DFT results

Ti8C2N3 (space group C2/m) / PET-OMAD-S (machine-learned potential) / unit cell volume 300.8 Å³ / number of formula units Z 2